Calculated properties

hexagonal Sc10Ge3Si3 (P-62m) / r²SCAN / electron phonon coupling lambda 0.24 / three lowest branches share of lambda 15 % / superconducting temperature 0.00 K / superconducting temperature anisotropic 0.00 K / Sommerfeld coefficient with phonon enhancement 27 mJ/(K² mol of formula units) / states of both spins at Fermi level 0.57 per eV per atom
DyPd2Si2 (I4/mmm) / r²SCAN / electron phonon coupling lambda 0.39 / three lowest branches share of lambda 33 % / superconducting temperature without 4f moments 0.24 K / superconducting temperature anisotropic without 4f moments 0.29 K / superconducting temperature by McMillan's formula without 4f moments 0.29 K / superconducting temperature by Allen and Dynes formula without 4f moments 0.29 K
Fe5Si (P-3m1) / PBEsol / electron phonon coupling lambda (carriers by spin, minority) 0.42 / transport electron phonon coupling (carriers by spin, minority) 0.43
Nb7P4 (C2/m) / PBEsol / electron phonon coupling lambda 0.54 / three lowest branches share of lambda 12 % / superconducting temperature 2.3 K / superconducting temperature anisotropic 2.3 K / superconducting temperature by McMillan's formula 2.5 K / superconducting temperature by Allen and Dynes formula 2.6 K
tetragonal SrAl4 (I4/mmm) / r²SCAN / electron phonon coupling lambda 0.35 / three lowest branches share of lambda 36 % / superconducting temperature 0.00 K / superconducting temperature anisotropic 0.11 K / Sommerfeld coefficient with phonon enhancement 3.8 mJ/(K² mol of formula units) / states of both spins at Fermi level 0.24 per eV per atom
tetragonal TiGa2 (I4_1/amd) / r²SCAN / electron phonon coupling lambda 0.21 / three lowest branches share of lambda 11 % / superconducting temperature 0.00 K / superconducting temperature anisotropic 0.00 K / Sommerfeld coefficient with phonon enhancement 2.5 mJ/(K² mol of formula units) / states of both spins at Fermi level 0.29 per eV per atom
cubic Fe15Pd (Pm-3m) / PBEsol / electron phonon coupling lambda (carriers by spin, minority) 0.38 / transport electron phonon coupling (carriers by spin, minority) 0.42
Sr3Mg6In5 (Immm) / r²SCAN / electron phonon coupling lambda 0.57 / three lowest branches share of lambda 23 % / superconducting temperature 1.3 K / superconducting temperature anisotropic 1.5 K / superconducting temperature by McMillan's formula 1.6 K / superconducting temperature by Allen and Dynes formula 1.6 K
AlB2-type ScB2 (P6/mmm) / r²SCAN / electron phonon coupling lambda 0.32 / three lowest branches share of lambda 36 % / superconducting temperature 0.10 K / superconducting temperature anisotropic 0.18 K / superconducting temperature by McMillan's formula 0.12 K / superconducting temperature by Allen and Dynes formula 0.12 K
L12 Pt3In / PBEsol + SOC / electron phonon coupling lambda 0.37 / three lowest branches share of lambda 42 % / superconducting temperature 0.12 K / superconducting temperature anisotropic 0.13 K / superconducting temperature by McMillan's formula 0.13 K / superconducting temperature by Allen and Dynes formula 0.13 K
cubic La12Ni6Si (Im-3) / r²SCAN / electron phonon coupling lambda 1.46 / three lowest branches share of lambda 20 % / superconducting temperature 6.6 K / superconducting temperature anisotropic 6.6 K / superconducting temperature by McMillan's formula 6.3 K / superconducting temperature by Allen and Dynes formula 7.1 K
FeSi-type TcSi / r²SCAN / electron phonon coupling lambda 0.57 / three lowest branches share of lambda 32 % / superconducting temperature 2.9 K / superconducting temperature anisotropic 3.0 K / superconducting temperature by McMillan's formula 3.2 K / superconducting temperature by Allen and Dynes formula 3.3 K
hexagonal WRu7 (P-6m2) / r²SCAN / electron phonon coupling lambda 0.53 / three lowest branches share of lambda 9 % / superconducting temperature 2.3 K / superconducting temperature anisotropic 2.5 K / superconducting temperature by McMillan's formula 2.5 K / superconducting temperature by Allen and Dynes formula 2.6 K
orthorhombic BaNi2Ge (Pmmn) / r²SCAN / electron phonon coupling lambda 0.22 / three lowest branches share of lambda 20 % / superconducting temperature 0.00 K / superconducting temperature anisotropic 0.00 K / Sommerfeld coefficient with phonon enhancement 4.8 mJ/(K² mol of formula units) / states of both spins at Fermi level 0.42 per eV per atom
orthorhombic PrSn2 (Cmmm) / r²SCAN / electron phonon coupling lambda 0.47 / three lowest branches share of lambda 32 % / superconducting temperature without 4f moments 0.47 K / superconducting temperature anisotropic without 4f moments 0.48 K / superconducting temperature by McMillan's formula without 4f moments 0.55 K / superconducting temperature by Allen and Dynes formula without 4f moments 0.56 K
orthorhombic Rh5Ga6 (Immm) / r²SCAN / electron phonon coupling lambda 0.31 / three lowest branches share of lambda 23 % / superconducting temperature 0.00 K / superconducting temperature anisotropic 0.00 K / Sommerfeld coefficient with phonon enhancement 9.9 mJ/(K² mol of formula units) / states of both spins at Fermi level 0.29 per eV per atom
cubic Y4Rh7Sn6 (Im-3m) / PBEsol + SOC / electron phonon coupling lambda 0.33 / three lowest branches share of lambda 9 % / superconducting temperature 0.00 K / superconducting temperature anisotropic 0.00 K / Sommerfeld coefficient with phonon enhancement 29 mJ/(K² mol of formula units) / states of both spins at Fermi level 0.55 per eV per atom
hexagonal BaIr2In9 (P6/mmm) / r²SCAN / electron phonon coupling lambda 0.23 / three lowest branches share of lambda 21 % / superconducting temperature 0.00 K / superconducting temperature anisotropic 0.00 K / Sommerfeld coefficient with phonon enhancement 5.5 mJ/(K² mol of formula units) / states of both spins at Fermi level 0.16 per eV per atom
rhombohedral Zr6ON (R-3) / r²SCAN / electron phonon coupling lambda 0.35 / three lowest branches share of lambda 18 % / superconducting temperature 0.11 K / superconducting temperature anisotropic 0.12 K / superconducting temperature by McMillan's formula 0.12 K / superconducting temperature by Allen and Dynes formula 0.12 K
cubic Fe15Ir (Pm-3m) / PBEsol / electron phonon coupling lambda (carriers by spin, minority) 0.25 / transport electron phonon coupling (carriers by spin, minority) 0.27
tetragonal Ta3W (P4/mmm) / r²SCAN / electron phonon coupling lambda 0.70 / three lowest branches share of lambda 39 % / superconducting temperature 3.9 K / superconducting temperature anisotropic 4.1 K / superconducting temperature by McMillan's formula 4.2 K / superconducting temperature by Allen and Dynes formula 4.3 K
hexagonal Hf3Rh2In3 (P-62m) / PBEsol + SOC / electron phonon coupling lambda 0.34 / three lowest branches share of lambda 21 % / superconducting temperature 0.00 K / superconducting temperature anisotropic 0.00 K / Sommerfeld coefficient with phonon enhancement 11 mJ/(K² mol of formula units) / states of both spins at Fermi level 0.44 per eV per atom
WRu3 (P-6m2) / PBEsol + SOC / electron phonon coupling lambda 0.74 / three lowest branches share of lambda 36 % / superconducting temperature 6.6 K / superconducting temperature anisotropic 6.8 K / superconducting temperature by McMillan's formula 6.9 K / superconducting temperature by Allen and Dynes formula 7.2 K